Simulation summary

Calculations on rhombohedral ScGaO$_3$ [R3c, rhombohedral] with r2SCAN meta-GGA yield a largest squared coupling factor of the longitudinal thickness mode of 6.9 %, a maximum longitudinal piezoelectric strain coefficient of 6.5 pC/N, a piezoelectric coefficient e$_{33}$ along the direction of its maximum of 1.84 C/m2, a maximum effective transverse piezoelectric coefficient e$_{31}$,f of 0.29 C/m2, a maximum longitudinal piezoelectric voltage coefficient of 34.8 mV m/N and a maximum piezoelectric energy-harvesting FOM (e$_{31}$,f)²/(ε_0ε_r) of 0.5 GPa.